Calculated properties

indium gallium aluminum nitride (In2GaAl3N6) (P31m)
functional: PET-OMAD-S (machine-learned potential)
unit-cell volume (12 atoms): 146.5 Å³